Computed values

Calculations on Tl₃PbI₅ (P2₁2₁2₁, #19) with r2SCAN+rVV10 shifted to the HSE06 gap yield a refractive index at long wavelengths of 2.55, an electronic permittivity of 6.50, a refractive index at 589 nm of 2.77, a birefringence at long wavelengths of 0.025, a birefringence at 589 nm of 0.037 and a Abbe number of 8.7. With r2SCAN+rVV10, we obtain for Pm-3m TmTl(111) on Fm-3m Li2S(111) a shortest distance across of 2.77 Å and an interface dipole of 1.87 eV. With r2SCAN+rVV10 shifted to the HSE06 gap, we obtain for RbGd₂AgS₄ (Cmcm, #63) a calculated onset above band gap of 0.33 eV, an onset of direct absorption at 10 per μm of 3.43 eV, a direct absorption at 589 nm of 0.00 per μm and an efficiency of an ideal solar cell 0.5 μm thick by direct absorption of 8.5 %. Calculations on substitutional Cl on the O site in BaGa(BO₃)F₂ (P6₃/m, #176) (defect formation energy minimized over growth conditions) with r2SCAN with HSE06 band edges yield a formation energy with Fermi level at valence band top (charge 0) of 5.31 eV and a formation energy with Fermi level at valence band top (charge -1) of 10.48 eV. Calculations on Ca₈Y₇Bi₈AlSe₃₂ (Cm, #8) with HSEsol (remark: with spin-orbit coupling) yield an energy above competing phases of 48 meV/atom. Calculations on Ga₂AlB₂P₅ (R3m, #160) with DFT-LDA yield a hole mass (harmonic mean over directions) of 0.284 m_e. Calculations on CsSmGeS₄ (P2₁2₁2₁, #19) with r2SCAN and r2SCAN+rVV10 yield a highest polar longitudinal frequency of 435 cm-1. Calculations on amorphous NiSiP alloy (atomic ratio Ni:Si:P = 71:6:23) with r2SCAN meta-GGA (remark: a learned potential made the glass) yield a harmonic heat capacity (100 K) of 0.243 J/(g K), a harmonic heat capacity (150 K) of 0.336 J/(g K), a harmonic heat capacity (200 K) of 0.390 J/(g K), a harmonic heat capacity (250 K) of 0.421 J/(g K), a harmonic heat capacity (300 K) of 0.441 J/(g K) and a harmonic heat capacity (400 K) of 0.463 J/(g K).